Compound	Space group	Method	Calculated band gap in the photodiode [eV]
KSc(SO4)2	C2/m, monoclinic	HSE06, without spin-orbit coupling	6.50